Crystal & Symmetry & Case & Functional & Remark & Result \\
\hline
AlGaNb2O8 & Cm & - & SevenNet-0+D3(BJ) (machine-learned potential) & - & E_form -2.55 eV per atom \\
ZnW2O6 & Pmn21, no. 31 & - & r2SCAN+U, by a search for non-collinear orders & - & total magnetic moment allowing for noncollinear order 0.00 μB per formula unit \\
TaRh & P4/mmm & - & r²SCAN & - & C_abs/V of a small sphere in water (400–700 nm) 11 μm²/μm³; C_abs/V of a small sphere in water (700–1350 nm) 6.3 μm²/μm³ \\
WCrIr6 & P-6m2 & - & r²SCAN & - & elastic shear modulus 190 GPa; Young's modulus 481 GPa; Poisson ratio 0.27; calculated density 20.4 g/cm3; incompressibility K 345 GPa; A_U 0.22 \\
La4Bi2O9 & P1, no. 1 & Pb substitutional on Bi (PbBi), position 1a, x/a = 0.62, y/b = 0.08, z/c = 0.32 & r2SCAN with HSE06 band edges & further charges may be stable & (-1/0) acceptor level above the valence band 0.98 eV; (-1/0) acceptor level below the conduction band 2.62 eV \\
Ti2TaPd & P4/mmm, no. 123 & - & r²SCAN & - & magnitude of C_Q(Ta) 2052 MHz; position of the highest-frequency peak in the tantalum NQR spectrum 440 MHz; principal EFG component V_zz at the Pd site -9.65 ×10²¹ V/m²; η of the EFG at Pd 0.00; magnitude of C_Q(Pd) 154 MHz; position of the highest-frequency peak in the palladium NQR spectrum 46.2 MHz \\
CaF2(111) deposited on RbHoO2(10-11), fit 3 & - & - & r2SCAN+rVV10 with HSE06 band edges & 4f levels left out & valence band offset E_v(CaF2) − E_v(RbHoO2) -3.27 eV; conduction band offset E_c(CaF2) − E_c(RbHoO2) 1.16 eV \\
Cs2NaCo(CN)6 & P21/c, no. 14 & (001) slab, outermost layer N, subsurface a half layer of Cs and C & r²SCAN & - & occupied surface-state level above the bulk VBM 0.24 eV; isotropic surface stress f (tensile positive) 0.0 N/m \\